Task: estimate the GGA-PBEsol result for intermetallic Ni<sub>2</sub>HgSn (#187).
Answer: volume of the conventional unit cell (Z = 3) 202.1 Å³

Q: What does r²SCAN+rVV10 give for RbSbF<sub>6</sub> (#148)?
A: The unit-cell volume (hexagonal axes, Z = 3) is 367.9 Å³.

Task: estimate the r²SCAN result for intermetallic Ca<sub>6</sub>Au<sub>2</sub>In (#71).
Answer: volume of the conventional unit cell (36 atoms) 1105 Å³

Q: What does r²SCAN+rVV10 give for barium gallium arsenide (BaGa<sub>2</sub>As) (#8)?
A: The volume of the conventional unit cell is 402.2 Å³ and the number of atoms in the cell is 16.

Q: What does GGA-PBEsol give for CoNiCuAl3 (Amm2)?
A: The volume of the conventional unit cell (12 atoms) is 147.5 Å³.

Q: What does GGA-PBEsol give for intermetallic FeCoPt<sub>2</sub> (#8)?
A: The volume of the conventional unit cell (Z = 2) is 105.6 Å³ and the volume per atom is 13.20 Å³.

Task: estimate the GGA-PBE result for indium gallium aluminum antimonide (In<sub>2</sub>GaAl<sub>3</sub>Sb<sub>6</sub>) (#8).
Answer: conventional cell volume (24 atoms) 771.1 Å³

Task: estimate the SG4 result for intermetallic Hf<sub>3</sub>TiPt<sub>6</sub> (#38).
Answer: cell volume 335.3 Å³ and number of formula units Z 2

Q: What does r²SCAN give for intermetallic InGa<sub>3</sub> (#59)?
A: The unit-cell volume is 164.9 Å³ and the number of formula units Z is 2.

Q: What does r²SCAN+SOC give for intermetallic Ti<sub>3</sub>W<sub>5</sub> (#119)?
A: The unit cell volume is 254.6 Å³ and the number of formula units Z is 2.

Q: What does MS-PBEl give for CuBS2 (I-42d)?
A: The cell volume V is 226.1 Å³, the number of formula units Z is 4 and the volume per atom is 14.13 Å³.

Q: What does rMS-RPBEl give for intermetallic PtNi<sub>2</sub>Pb (#119)?
A: The unit cell volume is 117.2 Å³ and the number of formula units Z is 2.

Task: estimate the GGA-PBEsol result for CsMg2Hg2As3 (Pmmm).
Answer: cell volume V 211.9 Å³ and number of atoms in the cell 8

Q: What does PET-OMat-S (machine-learned potential) give for NaGaTe2 (I4/mcm)?
A: The unit cell volume is 474.3 Å³, the number of atoms in the cell is 16 and the volume per atom is 29.64 Å³.

Task: estimate the PET-OMAD-S (machine-learned potential) result for Zn4SnSi3P8 (C2).
Answer: unit cell volume 626.3 Å³ and number of atoms in the cell 32

Task: estimate the PET-OMat-S (machine-learned potential) result for Ag2EuKAs2 (P-3m1).
Answer: cell volume 157.2 Å³ and number of atoms in the cell 6